Calculated properties

r²SCAN gives Ta$_{2}$W [C2/m] an elastic constant (C11) of 334 GPa, an elastic constant (C12) of 183 GPa, an elastic constant (C13) of 177 GPa, an elastic constant (C22) of 339 GPa, an elastic constant (C23) of 192 GPa and an elastic constant (C33) of 327 GPa.